First-principles data

At the r2SCAN+rVV10 level, Cmcm Pd3Te2(110) on Pm-3m CoAl(111) shows a work of separation of 3.34 J m-2, a shortest nearest-neighbor distance across the interface of 2.39 Å and a work function difference (Pd₃Te₂ minus CoAl) of 0.48 eV.
At the SevenNet-l3i5 (machine-learned potential) level, CuAg3Zn2Si2Te8 [C2] shows a GH of 14.19 GPa, a Hill-averaged Young's modulus of 37.99 GPa, a Γ-point frequency of the computational cell's topmost phonon branch of 318.7 cm-1, a Cu₂ZnSiTe₄–Ag₂ZnSiTe₄ mixing energy (I4̄2m endmembers as reference) of 4.952 meV per atom, a Poisson's ratio (Voigt–Reuss–Hill average) of 0.338 and a longitudinal wave velocity of the polycrystalline aggregate of 3.235 km/s.
According to vdW-DF2, Ca2CoAlO6 [C2/m] (remark: doubtful: it includes the strain energy of another functional's geometry) has an E_form of -2.56 eV/atom.
According to DFT-r2SCAN, HfPd₆Zn₅ intermetallic [Cmmm, No. 65] has a theoretical band gap including spin-orbit coupling of 0.00 eV.
At the DFT-r2SCAN level, CaCu₃Ga₂Ru₂O₁₂ [C2/m, No. 12] shows a magnetization of 0.17 T.
At the DFT-r2SCAN level, N-melilite (Y₂Si₃O₃N₄) shows a mass density of 4.30 g/cc, an energy relative to the most stable decomposition products of 27 meV per atom and an atomisation energy per atom of 6.48 eV/atom.
According to r2SCAN+rVV10, the (101) facet of strontium zirconium selenide [Pnma, No. 62] (outermost layer Se, subsurface Sr) has a surface energy γ of 0.46 J m-2.
According to r2SCAN+U, rubidium plutonium oxide (Rb₂Pu₂O₅) [P4/mmm, No. 123] has a number of electrons in occupied 4p states per Rb atom of 5.9, an occupied Rb 4p band centre relative to the VBM of -10.69 eV, a number of electrons in occupied 6d states per Pu atom of 1.6, an occupied Pu 6d band centre relative to the VBM of -3.59 eV, a number of electrons in occupied 5f states per Pu atom of 4.8 and an occupied Pu 5f band centre relative to the VBM of -1.84 eV.